{"compound": "Mo2B2O9", "space_group": "P21/c", "method": "derived from the RPA on formation and cohesion (on r2SCAN's orbitals)", "random-phase approximation (RPA) formation energy E_f normalized per O atom [eV]": -3.04}